Computed values

Ba2LaCr2TaO8 in P4/mmm by r2SCAN+U => total spin moment 0.00 μB per formula unit